Calculated properties

Na2UZrN4 (No. 10) by r2SCAN meta-GGA → unit cell volume (Z = 1) 111.0 Å³, volume per atom 13.88 Å³
Al6PSb5 (No. 156) by DFT-LDA → unit cell volume (Z = 1) 322.7 Å³, volume per atom 26.90 Å³
Ni3Cu (Cmmm) by DFT-LDA → unit cell volume (Z = 2) 82.65 Å³
MnPt4CoNi3 (No. 44) by SevenNet-0 (machine-learned potential) → unit cell volume 239.6 Å³, number of atoms in the cell 18
MnCrVO6 (No. 102) by r2SCAN+U → unit cell volume 172.4 Å³, number of atoms in the cell 18
6R-calcium disilicide (No. 166) by MACE-MPA-0 (machine-learned potential) → unit cell volume (hexagonal axes, Z = 6) 389.6 Å³
La2Ag3Sn6 (I4mm) by r2SCAN meta-GGA → unit cell volume 573.0 Å³, number of formula units Z 2
Co2Pd2Pt (Cmcm) by r2SCAN meta-GGA → unit cell volume 272.4 Å³, number of formula units Z 4, volume per atom 13.62 Å³
Be2TeS (No. 115) by DFT (PBEsol) → unit cell volume 71.69 Å³, number of atoms in the cell 4
Sr2GeO4 (Fddd) by AM05 → unit cell volume (Z = 8) 900.3 Å³
Cs6TlPb8 (No. 148) by r2SCAN meta-GGA → unit cell volume (hexagonal axes, Z = 3) 2275 Å³, volume per atom 50.56 Å³
Cs3Cu2I5 (No. 62) by r2SCAN-L → unit cell volume 1726 Å³, number of formula units Z 4
RuMo (No. 65) by DFT (PBE) (remark: doubtful: it relaxed to a cell whose proportions differ from the given one's by over 8%) → unit cell volume 179.2 Å³, number of formula units Z 6
Cd3Pt4Cu (No. 139) by r2SCAN meta-GGA → unit cell volume (Z = 2) 258.0 Å³, volume per atom 16.13 Å³
ScInSn (Cmcm) by r2SCAN+rVV10 → unit cell volume 274.3 Å³, number of atoms in the cell 12
Sr2Ge5N8 (No. 9) by DFT (PBEsol) → unit cell volume 858.6 Å³, number of atoms in the cell 60
BaNiSn3 (No. 107) by PET-OMAD-S (machine-learned potential) → unit cell volume 248.4 Å³, number of atoms in the cell 10, volume per atom 24.84 Å³
Co3Pd (No. 59) by HSE06 hybrid DFT → unit cell volume (Z = 2) 104.9 Å³
Ti2SnO6 (No. 13) by r2SCAN+rVV10 → unit cell volume 384.1 Å³, number of atoms in the cell 36
Cs2Mg2Zn6AsP5 (No. 42) by DFT (PBEsol) → unit cell volume (64 atoms) 1401 Å³
VZr2NbO8 (I-4) by DFT (PBEsol) → unit cell volume 256.6 Å³, number of formula units Z 2
LaCr3Sn (No. 11) by r2SCAN meta-GGA → unit cell volume (40 atoms) 836.4 Å³
Ga2Al2BAs5 (No. 160) by r2SCAN meta-GGA → unit cell volume (hexagonal axes) 631.9 Å³, number of formula units Z 3, volume per atom 21.06 Å³
galena (lead(II) sulfide) by AM05 → unit cell volume 207.0 Å³, number of formula units Z 4
FeMn3Ni3 (No. 160) by DFT (PBEsol) → unit cell volume (hexagonal axes) 215.3 Å³, number of formula units Z 3
NaLiSnAs2 (No. 12) by r2SCAN+rVV10 → unit cell volume (Z = 4) 493.8 Å³, volume per atom 24.69 Å³
Ba3Sr2CdO6 (No. 5) by HSE06 hybrid DFT → unit cell volume (24 atoms) 447.3 Å³
Cd2SiGeN4 (No. 82) by DFT-LDA → unit cell volume 193.7 Å³, number of formula units Z 2
Cs2Ac3SbPo4 (No. 166) by r2SCAN+rVV10 → unit cell volume (hexagonal axes, 30 atoms) 1382 Å³
MnFe7 (No. 225) by DFT-LDA (remark: doubtful) → unit cell volume (32 atoms) 309.7 Å³, volume per atom 9.679 Å³
In3AlGaP5 (No. 8) by r2SCAN+rVV10 → unit cell volume 464.8 Å³, number of formula units Z 2
CsRbNa4Ag6P4 (No. 10) by PET-OMat-S (machine-learned potential) → unit cell volume 401.4 Å³, number of atoms in the cell 16